First-principles data

Task: estimate the r2SCAN+rVV10 result for orthorhombic SnRbCsClF3 (space group Pnma).
Answer: unit cell volume 707.6 Å³ and number of atoms in the cell 28